Simulation summary

r2SCAN+U gives NaPu₂F₈ in P-1 a DOS at E_F of 0.64 per eV per atom. r2SCAN gives Ti₆GeSb₂ in P-62m a DOS at E_F of 0.37 per eV per atom. r2SCAN gives Ti₄Nb₃Al₉ in P4/mmm a DOS at E_F of 0.60 per eV per atom. r2SCAN predicts that SrCu₄Zn₉ in I4/mcm has a DOS at E_F of 0.41 per eV per atom. r2SCAN predicts that LaRhGa₅ in P4/mmm has a DOS at E_F of 0.30 per eV per atom. r2SCAN predicts that RhIr₂Al₈ in Immm has a DOS at E_F of 0.22 per eV per atom. r2SCAN predicts that Ni₉IrGe₂ in P4/mmm has a DOS at E_F of 0.86 per eV per atom. r2SCAN predicts that CoPt₅Cu₄ in P4/mmm has a DOS at E_F of 0.65 per eV per atom. r2SCAN gives Mn₃RuIr₁₂ in P4/mmm a DOS at E_F of 0.80 per eV per atom. r2SCAN gives Fe₃Co in P4/nmm a DOS at E_F of 0.45 per eV per atom. r2SCAN predicts that Y₃Ni₃Zn₈ in Immm has a DOS at E_F of 0.48 per eV per atom. r2SCAN predicts that La₃Co₄Sn₄ in C2/m has a DOS at E_F of 0.51 per eV per atom.